Computed values

HSE06 + SOC gives n-type carriers in Sr2SnBiP (P2_1/m) a maximum PF/τ at 300 K with a Seebeck coefficient of at least 100 μV/K in magnitude of 2.7 ×10¹⁰ W/(m K² s) and a maximum PF/τ at 600 K with a Seebeck coefficient of at least 100 μV/K in magnitude of 7.5 ×10¹⁰ W/(m K² s).
r²SCAN gives Ca5Mo2N7 (P-1) a VB1–VB2 splitting of 1.28 eV.
r²SCAN gives Hf3ZrAg2 (P4mm) an imaginary part of the dielectric constant due to interband transitions at 3 eV of 18 and an imaginary part of the dielectric constant due to interband transitions at 5 eV of 6.5.
r2SCAN+rVV10 shifted to the HSE06 gap predicts that LiAgGa2Te4 (I-4) has a zero-frequency electronic refractive index of 2.80, a high-frequency dielectric constant ε∞ of 7.82, a refractive index n (λ = 589 nm) of 3.33, a Δn (long-wavelength limit) of 0.002, a Δn(589 nm) of 0.018 and a direct absorption edge (α = 1 μm⁻¹) of 2.10 eV.
r2SCAN+rVV10 with HSE06 band edges predicts that Vac_Rb in RbKS (Pnma) (in the growth that favours it most) (remark: further charges may be stable) has a midgap formation energy of 0.23 eV.
r²SCAN predicts that Ti2Mn3Fe (R-3m) has a resistivity × MFP, worst axis of 22.1 ×10⁻¹⁶ Ω m² and a transport spin polarization Pt of -2 %.
HISS gives Cs4K2Rb2Se3S (Fmm2) a Voigt–Reuss–Hill shear modulus of 5.52 GPa, a VRH Young's modulus of 14.78 GPa, a frequency of the highest optical mode at Γ in the computed cell of 150.8 cm-1, an energy of mixing ΔE_mix (reference states: Cs2KRbS2 and Cs2KRbSe2, both in space group P-4m2) of 1.768 meV/atom, a Poisson's ratio from the Hill-averaged bulk and shear moduli of 0.339 and a longitudinal wave speed cL in a polycrystal of 2.630 km s⁻¹.
HSE06 + SOC predicts that p-type transport in MgSi2B12 (Pnma) has a thermopower S with 1e+18 carriers/cm³ at 300 K of 629 μV/K, a thermopower S with 1e+19 carriers/cm³ at 300 K of 431 μV/K, a thermopower S with 1e+20 carriers/cm³ at 300 K of 236 μV/K and a thermopower S with 1e+21 carriers/cm³ at 300 K of 61 μV/K.
r²SCAN predicts that Vac_O^{0} in gallium niobate (GaNbO4) (C2/m) (site 4i at 0.14 0 0.02, O-rich) has a formation energy without structural relaxation of 6.58 eV and a change in net magnetisation of 0.0 μ_B.
r²SCAN predicts that a (110)-oriented Au2Al surface (Fm-3m) (12.7 Å film) (remark: doubtful) has a N(E) within ~0.2 eV of EF of 0.407 states/eV per atom.
PET-OMAD-S+D3(BJ) (machine-learned potential) gives barium zinc tungstate (Ba2ZnWO6) (Fm-3m) a Voigt–Reuss–Hill shear modulus of 64.96 GPa, a VRH Young's modulus of 169.4 GPa, a Poisson's ratio from the Hill-averaged bulk and shear moduli of 0.304, a longitudinal wave speed cL in a polycrystal of 5.391 km s⁻¹, a polycrystalline transverse sound velocity of 2.862 km s⁻¹ and a Debye temperature (elastic) of 405.2 K.
HSE06 gives the (001) surface of Pb2CdTe3 (Immm) (13.2 Å film) (remark: doubtful: it includes the strain energy of another functional's geometry) a surface energy per unit area of 0.2 J m-2.